{"formula": "Cs3La2TbSe6", "sg": "C2/m", "xc": "r2SCAN+rVV10", "electron effective mass along the b axis [m₀]": 0.51, "electron effective mass at 6° from the a axis [m₀]": 0.52, "electron effective mass at 6° from the normal to the ab plane [m₀]": 0.61}
{"formula": "NSe2", "sg": "Im-3", "xc": "rev-vdW-DF2", "cell volume per atom [Å^3/atom]": 22.7}
{"formula": "Au5SnGe (gold tin germanide)", "sg": "No. 123", "xc": "r²SCAN", "CIELAB lightness L*": 85, "CIELAB a*": 0.00, "colour coordinate b*": 3, "chroma (C*ab)": 3}
{"formula": "Mn3Ga2Al intermetallic", "sg": "No. 65", "case": "[010], [001] shear strain component = +1.5%", "xc": "DFT-LDA", "electronic DOS in a window of about ±0.2 eV centered on the Fermi energy [states/eV per atom]": 0.549, "spin polarization near EF [%]": -29.64, "maximum site-projected spin moment [μB]": 2.385}
{"formula": "NaLi2Rh3Se6", "sg": "R-3", "xc": "TPSS", "remark": "doubtful: it includes the strain energy of another functional's geometry", "ΔEf [eV/atom]": -0.71}
{"formula": "BaZrO3–Ba0.5Pb0.5Zr0.5Sn0.5O3 heterointerface, strained to BaZrO3 (001)", "xc": "a dielectric-dependent hybrid with spin–orbit coupling", "barrier height for holes going from BaZrO3 to Ba0.5Pb0.5Zr0.5Sn0.5O3 [eV]": -0.264, "calculated energy gap of BaZrO3 [eV]": 5.163, "calculated energy gap of Ba0.5Pb0.5Zr0.5Sn0.5O3 [eV]": 4.692}
{"formula": "Zr5RuSb3", "sg": "P63/mcm", "case": "(10-10) surface", "xc": "RPBE", "CO adsorption energy (RPBE) [eV]": -1.769}
{"formula": "Cs2NaPuCl6 (cesium sodium plutonium chloride)", "sg": "No. 87", "xc": "r2SCAN+U", "average Bader charge of Cs [e]": 0.89, "average Bader charge of Na [e]": 0.89, "average Bader charge of Pu [e]": 2.05, "average Bader charge of Cl [e]": -0.79}